{"formula": "lead magnesium sulfide PbMgS2", "sg": "P3m1", "case": "2 GPa", "xc": "WC", "calculated energy gap [eV]": 1.02}
{"formula": "francium rubidium bromide Fr4RbBr4", "sg": "I4/m", "xc": "HSE06", "calculated energy gap [eV]": 0.00}
{"formula": "scandium trialuminide (ScAl3)", "sg": "R-3m", "case": "using the YAl3 cell parameters", "xc": "rSCAN", "calculated energy gap [eV]": 0.00}
{"formula": "Pb2CdSeO6", "sg": "Fm-3m", "xc": "rev-vdW-DF2", "calculated energy gap [eV]": 0.24}
{"formula": "CaY3Fe", "sg": "Pm-3m", "xc": "r²SCAN", "calculated energy gap [eV]": 0.00}
{"formula": "In3B2NAs4", "sg": "R3m", "xc": "r²SCAN", "calculated energy gap [eV]": 0.00}
{"formula": "titanium vanadium ruthenium silicide TiVRu2Si4", "sg": "P4/mmm", "case": "using the TiVNi2Si4 cell parameters", "xc": "PBEsol+DMFT", "calculated energy gap [eV]": 0.00}
{"formula": "tungsten molybdenum nitride WMo2N6", "sg": "Cmcm", "xc": "r²SCAN", "calculated energy gap [eV]": 1.21}